- half-Heusler RuTaSb, O-on-Sb substitution: r²SCAN with HSE06 band edges (remark: further charges may be stable) zero phonon line (electron capture at charge 0) 0.72 eV, relaxation energy (electron capture at charge 0) 0.06 eV, emission peak if radiative (electron capture at charge 0) 0.65 eV, emission width at 300 K (electron capture at charge 0) 0.14 eV